Calculated properties

Formula; Symmetry; Theory; Remark; Result
YFe2Ge2; I4/mmm, tetragonal; rMS-RPBEl; doubtful: it relaxed to a cell whose proportions differ from the given one's by over 8%; unit cell volume (10 atoms) 166.3 Å³
Ge3Si2; Imm2; HISS; -; "cell volume V 426.3 Å³; number of atoms in the cell 20"
Mg2Sc6O; Fm-3m, cubic; MACE-MPA-0 (machine-learned potential); -; cell volume (36 atoms) 760.0 Å³
TiFe4P2; P42/mnm, tetragonal; r2SCAN; -; "cell volume V (Z = 2) 171.8 Å³; volume per atom 12.27 Å³"
RaGa2Br6; R3, rhombohedral; HSE06+D3(BJ); -; cell volume (hexagonal axes, Z = 3) 953.0 Å³
zinc-blende MgSe; F-43m; LDA; -; "unit cell volume 202.4 Å³; number of formula units Z 4; volume per atom 25.30 Å³"
IrIn2; Fddd, orthorhombic; MACE-MPA-0 (machine-learned potential); -; volume of the unit cell (Z = 16) 984.3 Å³
ScCo2C; P6222, hexagonal; r2SCAN; -; "unit cell volume 136.2 Å³; number of atoms in the cell 12; volume per atom 11.35 Å³"
Rb2CuAuCl2Br4; I4/mmm, tetragonal; PET-MAD-S 1.6 (machine-learned potential); -; unit cell volume (Z = 2) 599.8 Å³
VCl3; C2/c, monoclinic; r2SCAN+U; -; "conventional cell volume 416.5 Å³; number of atoms in the cell 16"
BeV2O6; P43212, tetragonal; r2SCAN+U; -; "cell volume 620.6 Å³; number of formula units Z 4"
FeSi; Pm-3m, cubic; r2SCAN; -; "unit cell volume (Z = 1) 20.26 Å³; volume per atom 10.13 Å³"
Li3Zn2; R-3m, rhombohedral; SevenNet-0 (machine-learned potential); -; "cell volume V (hexagonal axes) 228.4 Å³; number of formula units Z 3; volume per atom 15.23 Å³"
Al2SeS; Pmn21; PET-MAD-S 1.6 (machine-learned potential); -; "conventional cell volume 195.9 Å³; number of formula units Z 2"
SrNiO2; Pnma, orthorhombic; PET-OMat-S (machine-learned potential); -; "unit-cell volume (Z = 4) 212.8 Å³; volume per atom 13.30 Å³"
Ba4NiO6; R-3c, rhombohedral; r2SCAN+U; -; "conventional cell volume (hexagonal axes) 1114 Å³; number of formula units Z 6; volume per atom 16.88 Å³"
Y4HfRh5; P4/mmm, tetragonal; PET-OMat-S (machine-learned potential); -; volume of the conventional unit cell (Z = 1) 196.4 Å³
CoSiTe4; P2/m, monoclinic; HSE06+D3; -; unit cell volume (6 atoms) 133.9 Å³
Na2POF5; Imm2, orthorhombic; PBEsol+U; -; "volume of the conventional unit cell 260.3 Å³; number of formula units Z 2"
HgMg3S2Se2; P3m1, trigonal; r2SCAN; -; "unit cell volume 201.8 Å³; number of formula units Z 1; volume per atom 25.23 Å³"
Ti2Mg; I4/mmm, tetragonal; PBEsol; -; "cell volume 109.6 Å³; number of formula units Z 2"
Na3OI; Pm-3m; SevenNet-0 (machine-learned potential); -; cell volume V (Z = 1) 105.8 Å³
La48Ni15N; Cm, monoclinic; r2SCAN; -; volume of the unit cell (128 atoms) 3889 Å³
Ba3PbO4; Amm2, orthorhombic; PBEsol; -; "unit-cell volume 320.3 Å³; number of atoms in the cell 16; volume per atom 20.02 Å³"